{"compound": "La3(TeO6)(BO3)", "space_group": "P63", "system": "at 600 K", "method": "r2SCAN meta-GGA", "phonon frequency below which 50% of the heat is carried for a grain size of 100 nm [1/cm]": 51, "phonon frequency below which 90% of the heat is carried for a grain size of 100 nm [1/cm]": 215}
{"compound": "tetragonal Al2PbTe", "space_group": "I-42d", "method": "HSE06+D3", "formation energy [eV atom⁻¹]": 0.04}